Q: What does r²SCAN give for GaNi12Cr3 (space group P4/mmm, #123)?
A: The formation energy per atom is -0.05 eV per atom.